Simulation summary

formula	symmetry	case	method	remark	result
fluorite CaF2	-	H–Y defect pair (H_i–Y_Ca)	HSE06	-	metastable transition level above valence band (+1/0) 5.01 eV; metastable transition level below conduction band (+1/0) 4.44 eV
filled skutterudite LaRu4Sb12	-	-	r²SCAN	-	interband ε2 (0.5 eV) 8.8; interband ε2 (0.75 eV) 3.6; interband ε2 (1 eV) 5.7; interband ε2 (1.25 eV) 8.2; interband ε2 (1.5 eV) 19; interband ε2 (2 eV) 24
Ba3Pt8Ag	R3m, rhombohedral	-	r²SCAN	-	absorption of a small sphere in water (400 to 700 nm) 17 μm²/μm³; absorption of a small sphere in water (700 to 1350 nm) 5.8 μm²/μm³
Ag4In2Ga	P3m1, trigonal	-	r²SCAN	-	nearest neighbours (Ag–Ga) 2.74 Å; nearest neighbours (Ag–Ag) 2.88 Å; nearest neighbours (Ag–In) 2.97 Å
Nb3Rh3Pd2	Immm, orthorhombic	-	r²SCAN	-	unscreened plasma energy of free electrons 4.69 eV; least unscreened plasma energy over polarisations 3.13 eV; lowest plasmon 9.64 eV; sunlight absorbed by an opaque piece 35 %; daylight through a 10 nm film 12 %; width of hyperbolic range 0.00 eV
CaCu6Sn2	P4/mmm, tetragonal	-	r²SCAN	-	width of hyperbolic range 0.00 eV; mean interband ε2 from 800 to 2500 nm 33
Zn4Ga5Al2	C2/m, monoclinic	-	r²SCAN	-	resistivity times mean free path along worst axis 12.5 ×10⁻¹⁶ Ω m²
C6H3Cl2OTl	P21/c, monoclinic	-	r2SCAN+rVV10 with HSE06 band edges	-	n type limit below conduction band 2.64 eV
Pb5SnS6	P4/mmm	-	WC	doubtful: it includes the strain energy of another functional's geometry	formation energy -0.5 eV/atom
MgMnO(PO4)	Cc, monoclinic	-	HSE06	-	calculated band gap 3.0 eV
BaSrZr2O6	Imm2, orthorhombic	-	GGA-PBEsol	-	mean electron effective mass 0.65 m_e
KCuF6	C2/m	-	r²SCAN	-	formation energy -1.6 eV/atom
U3Np2PuN6	C2/m, monoclinic	-	r²SCAN	-	states at the Fermi level per eV per atom of its element (N 2p) 0.023
La4P2Br3	P-3m1, trigonal	-	r²SCAN	-	phonon-limited resistivity at 300 K along the best direction in r2SCAN 47.32 μΩ cm; ratio of the highest to the lowest resistivity by direction in r2SCAN 456.80; phonon-limited resistivity at 77 K by Ziman's formula in r2SCAN 13.30 μΩ cm; rise of the phonon-limited resistivity with temperature at 300 K in r2SCAN 0.353 % per K; Drude lifetime of the electrons at 300 K in r2SCAN 11.3 fs; plasma energy in r2SCAN 2.48 eV
MnZrO3	R3c, rhombohedral	+0.75% (0001) biaxial strain	MS2	-	net magnetic moment 0.0 μB/atom
Bi4V2O11	Cm	cerium on the bismuth site, crystallographic site 4b, atomic coordinates (0, 0.16, 0)	r2SCAN with HSE06 band edges	The perfect crystal gains by a distortion that a defect or a carrier set off in another calculation, so it is probably unstable at 0 K, and these numbers are for the undistorted form	transition level above valence band (+1/0) 2.05 eV; transition level below conduction band (+1/0) 1.64 eV; transition level above valence band (0/-1) 2.90 eV